With optB86b-vdW, we obtain for AlCuNi (Imm2) a density of states within about 0.2 eV of the Fermi energy of 0.463 states/eV per atom and an average electron speed at the Fermi level of 6.297 10⁵ m/s.
With AM05, we obtain for ZnNa₃ (Fm3̄m) a density of states within about 0.2 eV of the Fermi energy of 0.423 states/eV per atom and an average electron speed at the Fermi level of 8.201 10⁵ m/s.